{"compound": "Sn(100)/SrO(001) (rock salt type)", "method": "r2SCAN+rVV10 with HSE06 band edges", "electron injection barrier [eV]": 1.91}
{"compound": "PdS₂ monolayer on a NbC(100) electrode", "method": "r2SCAN+rVV10 with HSE06 band edges", "remark": "this method failed a lab check: a barrier's change between two contacts, against spectra", "electron injection barrier [eV]": 0.612, "hole injection barrier [eV]": 1.63}